Calculated properties

Calculations on Ta2AlB6 (P6/mmm) with r²SCAN yield an elastic tensor component C11 of 561 GPa, an elastic tensor component C12 of 161 GPa, an elastic tensor component C13 of 170 GPa, an elastic tensor component C33 of 383 GPa and an elastic tensor component C44 of 162 GPa.
With r²SCAN, we obtain for Sc2Zr2SbAs (I4mm) an elastic tensor component C11 of 126 GPa, an elastic tensor component C12 of 81.9 GPa, an elastic tensor component C13 of 56.4 GPa, an elastic tensor component C33 of 199 GPa, an elastic tensor component C44 of 52.4 GPa and an elastic tensor component C66 of 59.9 GPa.
Calculations on La2Bi7O14 (P1) with r²SCAN+rVV10 yield an elastic tensor component C44 of 8.9 GPa, an elastic tensor component C55 of 13.2 GPa, an elastic tensor component C66 of 31.9 GPa, an elastic tensor component C14 of 1.0 GPa, an elastic tensor component C15 of -3.1 GPa and an elastic tensor component C16 of -1.8 GPa.
With r²SCAN+rVV10, we obtain for K2PuCl6 (P-1) an elastic tensor component C24 of 0.5 GPa, an elastic tensor component C25 of 0.5 GPa, an elastic tensor component C26 of 0.3 GPa, an elastic tensor component C34 of 2.1 GPa, an elastic tensor component C35 of 0.7 GPa and an elastic tensor component C36 of 0.3 GPa.
Calculations on C13H18N2OS (Cc) with r²SCAN+rVV10 yield an elastic tensor component C46 of -0.8 GPa.
With r²SCAN, we obtain for LuAgSn (P-62m) an elastic tensor component C11 of 133 GPa, an elastic tensor component C12 of 47.8 GPa, an elastic tensor component C13 of 64.7 GPa, an elastic tensor component C33 of 134 GPa and an elastic tensor component C44 of 53.2 GPa.
Calculations on C9H12Cu2N8O3 (P-1) with r²SCAN+rVV10 yield an elastic tensor component C24 of 0.2 GPa, an elastic tensor component C25 of -1.9 GPa, an elastic tensor component C26 of -12.0 GPa, an elastic tensor component C34 of 3.5 GPa, an elastic tensor component C35 of -2.2 GPa and an elastic tensor component C36 of -5.1 GPa.
Calculations on Sr14Sn3As12 (R3) with r²SCAN+rVV10 yield an elastic tensor component C15 of 0.7 GPa.
With r²SCAN+rVV10, we obtain for C16H8Cl2Cu2N4O2 (P-1) an elastic tensor component C24 of 1.9 GPa, an elastic tensor component C25 of -5.4 GPa, an elastic tensor component C26 of 6.4 GPa, an elastic tensor component C34 of 4.7 GPa, an elastic tensor component C35 of -5.2 GPa and an elastic tensor component C36 of -1.8 GPa.
With r²SCAN, we obtain for Sc2Pd3 (Cmcm) an elastic tensor component C44 of 8.4 GPa, an elastic tensor component C55 of 40.7 GPa and an elastic tensor component C66 of 39.5 GPa.
With r²SCAN, we obtain for Sr2Rh2Ga (C2/c) an elastic tensor component C11 of 104 GPa, an elastic tensor component C12 of 47.4 GPa, an elastic tensor component C13 of 61.2 GPa, an elastic tensor component C22 of 89.2 GPa, an elastic tensor component C23 of 46.3 GPa and an elastic tensor component C33 of 115 GPa.
With r²SCAN, we obtain for Sc8Ge3PTe4 (R-3m) an elastic tensor component C11 of 139 GPa, an elastic tensor component C12 of 39.1 GPa, an elastic tensor component C13 of 47.7 GPa, an elastic tensor component C33 of 129 GPa, an elastic tensor component C44 of 57.5 GPa and an elastic tensor component C14 of -14.2 GPa.
With r²SCAN, we obtain for La5TaN6 (C2/m) an elastic tensor component C11 of 253 GPa, an elastic tensor component C12 of 105 GPa, an elastic tensor component C13 of 91.5 GPa, an elastic tensor component C22 of 240 GPa, an elastic tensor component C23 of 87.1 GPa and an elastic tensor component C33 of 263 GPa.
With r²SCAN, we obtain for Y4MgAg2Au (R-3m) an elastic tensor component C11 of 104 GPa, an elastic tensor component C12 of 55.8 GPa, an elastic tensor component C13 of 44.1 GPa, an elastic tensor component C33 of 112 GPa, an elastic tensor component C44 of 25.9 GPa and an elastic tensor component C14 of -3.9 GPa.
With r²SCAN, we obtain for Ca6Sn2O (P-3m1) an elastic tensor component C11 of 91.6 GPa, an elastic tensor component C12 of 20.0 GPa, an elastic tensor component C13 of 13.8 GPa, an elastic tensor component C33 of 93.3 GPa, an elastic tensor component C44 of 20.6 GPa and an elastic tensor component C14 of 0.3 GPa.
Calculations on HfVSi2O7 (C2) with r²SCAN+U yield an elastic tensor component C11 of 287 GPa, an elastic tensor component C12 of 96.7 GPa, an elastic tensor component C13 of 119 GPa, an elastic tensor component C22 of 228 GPa, an elastic tensor component C23 of 142 GPa and an elastic tensor component C33 of 255 GPa.
Calculations on vanadium tetraphosphide (C2/c) with r²SCAN yield an elastic tensor component C11 of 239 GPa, an elastic tensor component C12 of 66.8 GPa, an elastic tensor component C13 of 16.0 GPa, an elastic tensor component C22 of 191 GPa, an elastic tensor component C23 of 2.5 GPa and an elastic tensor component C33 of 189 GPa.
With r²SCAN+rVV10, we obtain for C12H28Cd3N30O2 (C2) an elastic tensor component C11 of 67.8 GPa, an elastic tensor component C12 of 31.9 GPa, an elastic tensor component C13 of 25.8 GPa, an elastic tensor component C22 of 41.4 GPa, an elastic tensor component C23 of 18.6 GPa and an elastic tensor component C33 of 49.6 GPa.
With r²SCAN+rVV10, we obtain for BaCa2MgSe4 (Cmcm) an elastic tensor component C44 of 7.5 GPa, an elastic tensor component C55 of 28.2 GPa and an elastic tensor component C66 of 36.7 GPa.
Calculations on HfCl4 (P2/c) with r²SCAN+rVV10 yield an elastic tensor component C44 of 11.3 GPa, an elastic tensor component C55 of 7.4 GPa, an elastic tensor component C66 of 7.6 GPa, an elastic tensor component C15 of 2.9 GPa, an elastic tensor component C25 of -2.4 GPa and an elastic tensor component C35 of -7.3 GPa.
Calculations on BiMnO(PO4) (P21/c) with r²SCAN+U yield an elastic tensor component C11 of 111 GPa, an elastic tensor component C12 of 43.4 GPa, an elastic tensor component C13 of 54.6 GPa, an elastic tensor component C22 of 158 GPa, an elastic tensor component C23 of 64.6 GPa and an elastic tensor component C33 of 137 GPa.
With r²SCAN, we obtain for double perovskite strontium yttrium tantalate an elastic tensor component C46 of 6.1 GPa.
With r²SCAN, we obtain for HfTiCo2Sb2 (Pm) an elastic tensor component C11 of 266 GPa, an elastic tensor component C12 of 110 GPa, an elastic tensor component C13 of 82.9 GPa, an elastic tensor component C22 of 266 GPa, an elastic tensor component C23 of 82.0 GPa and an elastic tensor component C33 of 294 GPa.
Calculations on Sc4MgIr2Cu (R-3m) with r²SCAN yield an elastic tensor component C11 of 179 GPa, an elastic tensor component C12 of 93.4 GPa, an elastic tensor component C13 of 88.0 GPa, an elastic tensor component C33 of 179 GPa, an elastic tensor component C44 of 30.9 GPa and an elastic tensor component C14 of -9.2 GPa.
Calculations on monoclinic trizinc diborate with r²SCAN yield an elastic tensor component C11 of 77.9 GPa, an elastic tensor component C12 of 70.1 GPa, an elastic tensor component C13 of 73.9 GPa, an elastic tensor component C22 of 232 GPa, an elastic tensor component C23 of 118 GPa and an elastic tensor component C33 of 239 GPa.
With r²SCAN, we obtain for potassium iron disulfide (C2/c) an elastic tensor component C46 of -1.7 GPa.
Calculations on Sm3TaO7 (C2221) with r²SCAN yield an elastic tensor component C11 of 172 GPa, an elastic tensor component C12 of 82.7 GPa, an elastic tensor component C13 of 104 GPa, an elastic tensor component C22 of 277 GPa, an elastic tensor component C23 of 117 GPa and an elastic tensor component C33 of 311 GPa.
Calculations on V12O29 (P-1) with r²SCAN+U yield an elastic tensor component C11 of 270 GPa, an elastic tensor component C12 of 76.6 GPa, an elastic tensor component C13 of 47.6 GPa, an elastic tensor component C22 of 138 GPa, an elastic tensor component C23 of 21.4 GPa and an elastic tensor component C33 of 96.4 GPa.
With r²SCAN, we obtain for Ti3RhPtIn3 (P-6) an elastic tensor component C11 of 217 GPa, an elastic tensor component C12 of 104 GPa, an elastic tensor component C13 of 92.7 GPa, an elastic tensor component C33 of 194 GPa and an elastic tensor component C44 of 66.1 GPa.
With r²SCAN, we obtain for BaYSi2 (Cmcm) an elastic tensor component C11 of 99.2 GPa, an elastic tensor component C12 of 27.0 GPa, an elastic tensor component C13 of 33.7 GPa, an elastic tensor component C22 of 91.1 GPa, an elastic tensor component C23 of 15.8 GPa and an elastic tensor component C33 of 124 GPa.
Calculations on Ti3C2O (C2/m) with r²SCAN yield an elastic tensor component C44 of 174 GPa, an elastic tensor component C55 of 176 GPa, an elastic tensor component C66 of 176 GPa, an elastic tensor component C15 of -2.5 GPa, an elastic tensor component C25 of 8.4 GPa and an elastic tensor component C35 of 2.4 GPa.
With r²SCAN+rVV10, we obtain for PtTiF6 (C2/m) an elastic tensor component C46 of -18.5 GPa.